Calculated properties

AgSbSe2 (Cm) | r2SCAN+rVV10 | R(450 nm): 47 % | R(550 nm): 58 % | R(633 nm): 59 % | R(650 nm): 58 %
tetragonal NaMnScF$_{6}$ (No. 102) | r2SCAN+U | average volume per atom: 13.4 Å^3/atom
Mg$_{14.29}$Al$_{28.57}$O$_{57.14}$ glass, Te$_\text{Al}$, mean over sites, Fermi level at the valence band's top, against trigonal Te and fcc Al | r2SCAN (remark: the same calculation in HSE06 failed its lab check; a learned potential made the glass) | defect formation energy (q = +3): 4.63 eV | defect formation energy (q = +2): 5.07 eV | defect formation energy (q = +1): 5.15 eV | defect formation energy (q = 0): 8.11 eV
HfSiO$_{4}$(101) contacted by Pt$_{2}$Si(112) | r2SCAN+rVV10 with HSE06 band edges (remark: this method failed a lab check: a barrier's change between two metals on one substrate) | barrier height Φ$_{Bn}$: 3.86 eV | barrier height Φ$_{Bp}$: 3.43 eV
orthorhombic antiperovskite Ca$_{3}$SiO (001) (No. 62), terminated by 2 Ca over Ca | r2SCAN (remark: The ionisation energy lies outside the usual range, so it may be wrong) | surface energy: 0.86 J/m2
cubic Zr$_{4}$C$_{3}$N (No. 221) | r2SCAN | E$_{f}$: -1.28 eV atom⁻¹
tetragonal KCo$_{4}$Al$_{2}$As$_{2}$ (No. 123) | r2SCAN | modulus of rigidity (G): 50 GPa | modulus of elasticity in tension: 114 GPa
Rb2NaPuBr5 (Cmc21) | r2SCAN+U | magnetisation μ$_{0M}$: 0.22 T
L12 TaCo3 (Pm-3m) | r2SCAN | modulus of rigidity (G): 90.6 GPa | modulus of elasticity in tension: 243 GPa | ν: 0.34 | mass per unit volume: 12.5 g/cm^3 | bulk modulus under hydrostatic loading: 251 GPa | Ranganathan–Ostoja-Starzewski anisotropy index: 4.3; vs measured: density 12.25 g/cm³ (α, Cu3Au type, X-ray density, metastable phase, X-ray diffraction)
Sc5AgGa4 (P4/mmm) | r2SCAN | bare Drude plasma energy: 2.89 eV | minimum unscreened plasma energy over polarizations: 1.77 eV | lowest plasmon energy ħω_pl: 13.78 eV | plasmonic figure of merit −ε′/ε″ at 633 nm: 0.07 | solar energy absorption of an opaque layer: 42 % | visible transmittance T$_{vis}$ at a film thickness of 10 nm: 21 %
monoclinic NaHgAlCl$_{4}$ (No. 11) | r2SCAN+rVV10 | DOS effective mass m*$_{DOS}$ (holes): 7.3 m_0 | valence band effective density of states N$_{v}$ at room temperature: 4.9e+20 cm⁻³ | energy separation between the two highest valence bands: 0.79 eV
K2CdPb (Cmcm), electrons | r2SCAN + SOC (remark: The undoped crystal's own electrons and holes change the coefficient by 10 μV/K or more up to 10¹⁸ per cm³ at 300 K, up to 10¹⁹ at 600 K and up to 10²⁰ at 900 K, and the second set's often at heavier doping and lower temperature too. Those values hang on the gap, and on giving electrons and holes the same relaxation time. r2SCAN usually makes a gap too narrow. HSE06 gives these bands a gap of 0.36 eV) | Seebeck coefficient (1e+18 cm⁻³ doping, 600 K): -94 uV/K | Seebeck coefficient (1e+19 cm⁻³ doping, 600 K): -153 uV/K | Seebeck coefficient (1e+20 cm⁻³ doping, 600 K): -202 uV/K | Seebeck coefficient (1e+21 cm⁻³ doping, 600 K): -68 uV/K
trigonal Zr$_{10}$Bi$_{7}$ (No. 162) | r2SCAN | elastic constant C$_{11}$: 171 GPa | elastic constant C$_{12}$: 74.2 GPa | elastic constant C$_{13}$: 68.1 GPa | elastic constant C$_{33}$: 168 GPa | elastic constant C$_{44}$: 37.0 GPa | elastic constant C$_{15}$: 8.4 GPa
As$_{27}$Ge$_{15}$Se$_{43}$Te$_{15}$ glass | r2SCAN+rVV10 (remark: a learned potential made the glass) | dens.: 4.57 g/cm^3
monoclinic BaCaSbF$_{7}$ (No. 14) | r2SCAN | E$_{hull}$: 71 meV per atom | cohesive energy per atom: 4.78 eV atom⁻¹ | mass per unit volume: 4.54 g/cm^3 | formation energy E$_{f}$ calculated with spin–orbit coupling (SOC): -3.490 eV atom⁻¹
NiAs-type IrSn (P63/mmc), at 1.5 GPa | r2SCAN | lowest zone-center optical phonon frequency (negative if imaginary): 104.9 1/cm